TbAs(100) (Fm-3m)/BaCeO3(010) (Pnma) interface
functional: r2SCAN+rVV10 with HSE06 band edges
remark: this method failed a lab check: a barrier's change between two metals on one substrate; 4f levels left out
electron Schottky barrier: 1.12 eV
hole Schottky barrier: 2.78 eV